{"formula": "orthorhombic Dy2OS2", "sg": "No. 62", "case": "at T = 300 K", "xc": "r2SCAN", "a-axis κph within one 100 nm crystallite [W/m-K]": 1.2, "intragrain lattice thermal conductivity along b for a grain size of 100 nm [W/m-K]": 5.1, "lattice contribution to the thermal conductivity along c within one grain of size 100 nm [W/m-K]": 2.1}
{"formula": "monoclinic BaNi(SeO3)2", "sg": "No. 15", "case": "at T = 300 K", "xc": "r²SCAN+U", "a-axis κph within one 100 nm crystallite [W/m-K]": 0.89, "intragrain lattice thermal conductivity along b for a grain size of 100 nm [W/m-K]": 1.5, "lattice contribution to the thermal conductivity along c within one grain of size 100 nm [W/m-K]": 1.3}
{"formula": "rhombohedral AuScS2", "sg": "No. 166", "case": "at T = 300 K", "xc": "r2SCAN", "a-axis κph within one 100 nm crystallite [W/m-K]": 4.5, "intragrain lattice thermal conductivity along b for a grain size of 100 nm [W/m-K]": 4.5, "lattice contribution to the thermal conductivity along c within one grain of size 100 nm [W/m-K]": 6.0}
{"formula": "Gd3ZnAlS7", "sg": "P63", "case": "at 600 K", "xc": "r2SCAN", "a-axis κph within one 100 nm crystallite [W/m-K]": 0.64, "intragrain lattice thermal conductivity along b for a grain size of 100 nm [W/m-K]": 0.64, "lattice contribution to the thermal conductivity along c within one grain of size 100 nm [W/m-K]": 0.98}
{"formula": "orthorhombic CuP4Se4I", "sg": "No. 64", "case": "at T = 300 K", "xc": "r²SCAN+rVV10", "a-axis κph within one 100 nm crystallite [W/m-K]": 1.1, "intragrain lattice thermal conductivity along b for a grain size of 100 nm [W/m-K]": 0.33, "lattice contribution to the thermal conductivity along c within one grain of size 100 nm [W/m-K]": 0.67}
{"formula": "monoclinic magnesium metavanadate", "sg": "No. 12", "case": "at T = 300 K", "xc": "r2SCAN", "a-axis κph within one 100 nm crystallite [W/m-K]": 2.3, "intragrain lattice thermal conductivity along b for a grain size of 100 nm [W/m-K]": 4.5, "lattice contribution to the thermal conductivity along c within one grain of size 100 nm [W/m-K]": 2.9}
{"formula": "tetragonal Zn2PdO4", "sg": "No. 91", "case": "at T = 600 K", "xc": "r2SCAN", "a-axis κph within one 100 nm crystallite [W/m-K]": 4.1, "intragrain lattice thermal conductivity along b for a grain size of 100 nm [W/m-K]": 4.1, "lattice contribution to the thermal conductivity along c within one grain of size 100 nm [W/m-K]": 4.6}
{"formula": "monoclinic Nd4S3Br6", "sg": "No. 15", "case": "at T = 300 K", "xc": "r²SCAN+rVV10", "a-axis κph within one 100 nm crystallite [W/m-K]": 0.48, "intragrain lattice thermal conductivity along b for a grain size of 100 nm [W/m-K]": 0.50, "lattice contribution to the thermal conductivity along c within one grain of size 100 nm [W/m-K]": 0.79}
{"formula": "orthorhombic yttrium(III) fluoride", "sg": "No. 63", "case": "at T = 300 K", "xc": "r2SCAN", "a-axis κph within one 100 nm crystallite [W/m-K]": 5.3, "intragrain lattice thermal conductivity along b for a grain size of 100 nm [W/m-K]": 4.3, "lattice contribution to the thermal conductivity along c within one grain of size 100 nm [W/m-K]": 5.2}
{"formula": "SrCaAg2P2", "sg": "P-3m1", "case": "at 300 K", "xc": "r2SCAN", "a-axis κph within one 100 nm crystallite [W/m-K]": 2.4, "intragrain lattice thermal conductivity along b for a grain size of 100 nm [W/m-K]": 2.4, "lattice contribution to the thermal conductivity along c within one grain of size 100 nm [W/m-K]": 1.4}
{"formula": "FeAs4", "sg": "C2/m", "case": "at 600 K", "xc": "r2SCAN", "a-axis κph within one 100 nm crystallite [W/m-K]": 7.9, "intragrain lattice thermal conductivity along b for a grain size of 100 nm [W/m-K]": 9.3, "lattice contribution to the thermal conductivity along c within one grain of size 100 nm [W/m-K]": 6.3}
{"formula": "orthorhombic Ca(VO)2(PO4)2", "sg": "No. 43", "case": "at T = 600 K", "xc": "r²SCAN+U", "a-axis κph within one 100 nm crystallite [W/m-K]": 1.9, "intragrain lattice thermal conductivity along b for a grain size of 100 nm [W/m-K]": 1.7, "lattice contribution to the thermal conductivity along c within one grain of size 100 nm [W/m-K]": 2.5}
{"formula": "tetragonal SrLaCoO4", "sg": "No. 107", "case": "at T = 300 K", "xc": "r²SCAN+U", "a-axis κph within one 100 nm crystallite [W/m-K]": 5.2, "intragrain lattice thermal conductivity along b for a grain size of 100 nm [W/m-K]": 5.2, "lattice contribution to the thermal conductivity along c within one grain of size 100 nm [W/m-K]": 3.9}
{"formula": "trigonal zinc tantalate", "sg": "No. 150", "case": "at T = 600 K", "xc": "r2SCAN", "a-axis κph within one 100 nm crystallite [W/m-K]": 2.3, "intragrain lattice thermal conductivity along b for a grain size of 100 nm [W/m-K]": 2.3, "lattice contribution to the thermal conductivity along c within one grain of size 100 nm [W/m-K]": 2.8}
{"formula": "Na2[B(OH)4]Cl", "sg": "P4/nmm", "case": "at 300 K", "xc": "r2SCAN", "a-axis κph within one 100 nm crystallite [W/m-K]": 2.6, "intragrain lattice thermal conductivity along b for a grain size of 100 nm [W/m-K]": 2.6, "lattice contribution to the thermal conductivity along c within one grain of size 100 nm [W/m-K]": 2.5}
{"formula": "tetragonal germanium(IV) oxide", "sg": "No. 122", "case": "at T = 300 K", "xc": "r2SCAN", "a-axis κph within one 100 nm crystallite [W/m-K]": 8.4, "intragrain lattice thermal conductivity along b for a grain size of 100 nm [W/m-K]": 8.4, "lattice contribution to the thermal conductivity along c within one grain of size 100 nm [W/m-K]": 5.6}